First-principles data

DFT (r2SCAN) predicts that Rb2Np3Te6 (rubidium neptunium telluride) (#12) has an area of the smallest commensurate cell on diamond(001) with at most 2% strain of 196 Å².